PBEsol predicts that Cd3SeTe2 (space group No. 187) has a cell volume V (6 atoms) of 155.1 Å³.
BEEF-vdW gives Ca3SiO (space group Pm-3m) a volume of the unit cell of 106.1 Å³ and a number of atoms in the cell of 5.
PBE gives NbW3CrN5 (space group No. 156) a cell volume of 100.6 Å³ and a number of formula units Z of 1.
r2SCAN gives YbAl3AmO7 (space group No. 35) a volume of the conventional unit cell of 616.8 Å³ and a number of formula units Z of 4.